First-principles data

## HfTiCrIr in I4/mmm
MACE-MPA-0 (machine-learned potential) results
unit cell volume: 251.6 Å³
number of formula units Z: 4
volume per atom: 15.72 Å³

## LaSc2Zn in P4/mmm
r²SCAN results
unit cell volume (Z = 1): 97.60 Å³
volume per atom: 24.40 Å³

## Ca10MgCd in I4/mmm
HSE results
unit cell volume: 942.2 Å³
number of atoms in the cell: 24
volume per atom: 39.26 Å³

## Bi5CoFe4O15 in P1
r²SCAN results
unit cell volume: 335.0 Å³
number of formula units Z: 1

## TaNi2Au in I-4m2
r²SCAN results
unit cell volume: 109.8 Å³
number of atoms in the cell: 8

## Sr2ScPt4Ga3 in P-4m2
r²SCAN results
unit cell volume (Z = 1): 202.9 Å³

## GeSSe in P3m1
PBE+D3(BJ) results
unit cell volume (Z = 1): 62.26 Å³

## TaTiSi2 in Pmmm
PW91 results
unit cell volume (4 atoms): 61.70 Å³

## AgCo3 in Pmmm
EAM (force field) results
unit cell volume: 51.42 Å³
number of atoms in the cell: 4

## Li3Mn4As4 in P-42m
r²SCAN results
unit cell volume: 211.9 Å³
number of atoms in the cell: 11

## KSe in P-6m2
PBEsol+D3(BJ) results
unit cell volume: 122.3 Å³
number of atoms in the cell: 4
volume per atom: 30.58 Å³

## Co2IrNi in P4/mmm
MACE-MPA-0 (machine-learned potential) results
unit cell volume: 47.98 Å³
number of atoms in the cell: 4